formula & symmetry & theory & result \\
\hline
Cs$_5$Am$_2$S$_4$ICl$_8$ & Immm & r2SCAN+rVV10 & smallest sulfur–sulfur separation d$_{min}$ 2.01 angstrom; distance between the nearest americium and chlorine atoms 2.68 angstrom; distance between the nearest cesium and chlorine atoms 3.45 angstrom; distance between the nearest cesium and iodine atoms 3.68 angstrom \\
FeCoAl$_{12}$ & Amm2 & DFT-r2SCAN & distance between the nearest iron and aluminum atoms 2.40 angstrom; distance between the nearest cobalt and aluminum atoms 2.42 angstrom \\
La4RuPd2 & C2/m & DFT-r2SCAN & distance between the nearest lanthanum and ruthenium atoms 2.76 angstrom; smallest palladium–palladium separation d$_{min}$ 2.92 angstrom \\
LiMn$_3$Al$_2$O$_6$(OH)$_6$ & C2/m & r2SCAN+U+rVV10 & distance between the nearest oxygen and hydrogen atoms 0.97 angstrom; distance between the nearest aluminum and oxygen atoms 1.88 angstrom; distance between the nearest manganese and oxygen atoms 1.88 angstrom; distance between the nearest lithium and oxygen atoms 2.06 angstrom \\
aluminum telluride & Cc & r2SCAN+rVV10 & distance between the nearest aluminum and tellurium atoms 2.55 angstrom \\
spinel manganese ferrite & Fd$\bar{3}$m & r2SCAN+U & distance between the nearest manganese and oxygen atoms 2.01 angstrom; distance between the nearest iron and oxygen atoms 2.04 angstrom \\
Ti$_2$Ga$_5$ & P4/mbm & DFT-r2SCAN & smallest gallium–gallium separation d$_{min}$ 2.71 angstrom; distance between the nearest titanium and gallium atoms 2.71 angstrom \\
Sc3MgHf2 & P4/mmm & DFT-r2SCAN & distance between the nearest scandium and hafnium atoms 3.12 angstrom; smallest magnesium–magnesium separation d$_{min}$ 3.22 angstrom; smallest scandium–scandium separation d$_{min}$ 3.22 angstrom \\
Sm$_2$NBr$_2$Cl & C2/m & r2SCAN+rVV10 & distance between the nearest samarium and nitrogen atoms 2.29 angstrom; distance between the nearest samarium and chlorine atoms 2.81 angstrom; distance between the nearest samarium and bromine atoms 2.93 angstrom \\
MgCu$_2$Au$_2$ & C2/m & DFT-r2SCAN & smallest copper–copper separation d$_{min}$ 2.59 angstrom; distance between the nearest copper and gold atoms 2.68 angstrom; distance between the nearest magnesium and gold atoms 2.72 angstrom \\
ZrPt$_5$Au$_2$ & Fmmm & DFT-r2SCAN & distance between the nearest platinum and gold atoms 2.82 angstrom; smallest platinum–platinum separation d$_{min}$ 2.82 angstrom; distance between the nearest zirconium and platinum atoms 2.82 angstrom \\
Y$_2$Pd$_4$GaSi$_3$ & P$\bar{4}$m2 & DFT-r2SCAN & distance between the nearest palladium and silicon atoms 2.37 angstrom; distance between the nearest palladium and gallium atoms 2.48 angstrom; distance between the nearest yttrium and palladium atoms 3.15 angstrom \\
Ba2Zn2Sn3 & Cmcm & DFT-r2SCAN & smallest zinc–zinc separation d$_{min}$ 2.65 angstrom; distance between the nearest zinc and tin atoms 2.73 angstrom; distance between the nearest barium and zinc atoms 3.39 angstrom; distance between the nearest barium and tin atoms 3.54 angstrom \\
Tl3SmY2Se6 & C2/m & r2SCAN+rVV10 & distance between the nearest yttrium and selenium atoms 2.87 angstrom; distance between the nearest samarium and selenium atoms 2.91 angstrom; distance between the nearest thallium and selenium atoms 3.27 angstrom \\
ZnCrP$_2$O$_7$ & P$\bar{1}$ & r2SCAN+U & distance between the nearest phosphorus and oxygen atoms 1.50 angstrom; distance between the nearest zinc and oxygen atoms 1.97 angstrom; distance between the nearest chromium and oxygen atoms 1.98 angstrom \\
rubidium cobalt fluoride & Cmcm & r2SCAN+U & distance between the nearest cobalt and fluorine atoms 2.03 angstrom; distance between the nearest rubidium and fluorine atoms 2.93 angstrom \\
Cs$_2$MnAuCl$_6$ & I4/mmm & r2SCAN+U+rVV10 & distance between the nearest manganese and chlorine atoms 2.37 angstrom; distance between the nearest gold and chlorine atoms 2.46 angstrom; distance between the nearest cesium and chlorine atoms 3.57 angstrom \\
HfCo$_4$B$_4$ & P4$_2$/n & DFT-r2SCAN & smallest boron–boron separation d$_{min}$ 1.77 angstrom; distance between the nearest cobalt and boron atoms 1.99 angstrom; distance between the nearest hafnium and boron atoms 2.74 angstrom \\
YPt$_3$Zn$_2$ & P6$_3$/mmc & DFT-r2SCAN & distance between the nearest platinum and zinc atoms 2.59 angstrom; distance between the nearest yttrium and platinum atoms 2.92 angstrom \\
RhAsP & P2$_1$ & DFT-r2SCAN & distance between the nearest rhodium and phosphorus atoms 2.31 angstrom; distance between the nearest arsenic and phosphorus atoms 2.34 angstrom \\
Ca$_2$YPt$_4$Ge$_3$ & P$\bar{4}$m2 & DFT-r2SCAN & distance between the nearest platinum and germanium atoms 2.41 angstrom; distance between the nearest yttrium and platinum atoms 2.77 angstrom; distance between the nearest calcium and germanium atoms 3.24 angstrom \\
Ce6Mg23Sn & Fm-3m & DFT-r2SCAN & smallest magnesium–magnesium separation d$_{min}$ 2.99 angstrom; distance between the nearest cerium and tin atoms 3.17 angstrom \\
CaCu$_3$Ni$_4$O$_{12}$ & Im$\bar{3}$ & r2SCAN+U & distance between the nearest copper and oxygen atoms 1.85 angstrom; distance between the nearest nickel and oxygen atoms 1.92 angstrom; distance between the nearest calcium and oxygen atoms 2.55 angstrom \\
AcTeI & Pmmn & r2SCAN+rVV10 & distance between the nearest actinium and iodine atoms 3.29 angstrom; distance between the nearest actinium and tellurium atoms 3.29 angstrom \\